DFT results

Compound; Theory; Result
P63/mmc Ti(0001) on Cc Ga2Se3(010); r2SCAN+rVV10; "shortest nearest-neighbor distance across the interface 2.48 Å; interface dipole barrier -0.12 eV"
orthorhombic ScSi(010)/cubic Cu3NbS4(110); r2SCAN+rVV10; "shortest nearest-neighbor distance across the interface 2.32 Å; interface dipole barrier -3.28 eV"
cubic Ag(111)/cubic Ca2Nb2O7(110); r2SCAN+rVV10; "shortest nearest-neighbor distance across the interface 2.36 Å; interface dipole barrier 0.471 eV"
orthorhombic Ru5Si3(010)/tetragonal Sr4P2O(110); r2SCAN+rVV10; "shortest nearest-neighbor distance across the interface 1.77 Å; interface dipole barrier 3.06 eV"
Pm-3m FeCo(110) on C2/m Y2Si2O7(110); r2SCAN+rVV10; "shortest nearest-neighbor distance across the interface 2.02 Å; interface dipole barrier 1.61 eV"
I4/mmm VNi3(112) on P63/mmc BN(0001); r2SCAN+rVV10; "shortest nearest-neighbor distance across the interface 2.08 Å; interface dipole barrier 1.73 eV"
P-31c Ti6O(10-11) on F-43m SiC(110); r2SCAN+rVV10; "shortest nearest-neighbor distance across the interface 2.02 Å; interface dipole barrier -1.13 eV"
hexagonal La(0001)/orthorhombic Cu2HgSiS4(010); r2SCAN+rVV10; "shortest nearest-neighbor distance across the interface 2.84 Å; interface dipole barrier -1.78 eV"
cubic PrCd(100)/trigonal SrMg2As2(10-11), fit 3; r2SCAN+rVV10; "shortest nearest-neighbor distance across the interface 3.05 Å; interface dipole barrier 0.631 eV"
cubic CoSi(100)/tetragonal NbAs(001); r2SCAN+rVV10; shortest nearest-neighbor distance across the interface 2.28 Å
cubic HfN(100)/cubic CaSe(100); r2SCAN+rVV10; "shortest nearest-neighbor distance across the interface 3.06 Å; interface dipole barrier -0.193 eV"
tetragonal TaAs(001)/cubic Cu3Au(100); r2SCAN+rVV10; shortest nearest-neighbor distance across the interface 2.60 Å
cubic Ag(111)/tetragonal BaAu2O4(110); r2SCAN+rVV10; "shortest nearest-neighbor distance across the interface 2.15 Å; interface dipole barrier -0.886 eV"
Fm-3m ZrN(100) on F-43m ZnS(110); r2SCAN+rVV10; "shortest nearest-neighbor distance across the interface 2.73 Å; interface dipole barrier -1.88 eV"
trigonal SiO2(10-10)/monoclinic HfSe3(001); r2SCAN+rVV10; shortest nearest-neighbor distance across the interface 1.95 Å
cubic Pd(100)/rhombohedral Al6Ge5(11-20); r2SCAN+rVV10; "shortest nearest-neighbor distance across the interface 2.41 Å; interface dipole barrier 0.455 eV"
rhombohedral B13C2(0001)/hexagonal MgMoN2(0001); r2SCAN+rVV10; "shortest nearest-neighbor distance across the interface 1.60 Å; interface dipole barrier 2.66 eV"
orthorhombic Ru2Si(100)/tetragonal In2S3(001); r2SCAN+rVV10; "shortest nearest-neighbor distance across the interface 2.31 Å; interface dipole barrier -0.61 eV"
tetragonal MoSi2(001)/cubic RbBr(100); r2SCAN+rVV10; "shortest nearest-neighbor distance across the interface 2.96 Å; interface dipole barrier 1.01 eV"
trigonal GeO2(10-11)/tetragonal Sr4As2O(001); r2SCAN+rVV10; "shortest nearest-neighbor distance across the interface 2.30 Å; interface dipole barrier 1.35 eV"
orthorhombic TaB(111)/trigonal Te(10-10); r2SCAN+rVV10; "shortest nearest-neighbor distance across the interface 2.26 Å; interface dipole barrier -0.21 eV"
tetragonal CdZnTe2(100) [zincblende (110)]/cubic SiC2N4(100); r2SCAN+rVV10; shortest nearest-neighbor distance across the interface 1.89 Å
P3221 SiO2(01-11) on I23 Bi12GeO20(100); r2SCAN+rVV10; shortest nearest-neighbor distance across the interface 1.63 Å
cubic LaMg(100)/monoclinic InNbO4(110); r2SCAN+rVV10; "shortest nearest-neighbor distance across the interface 2.29 Å; interface dipole barrier -0.92 eV"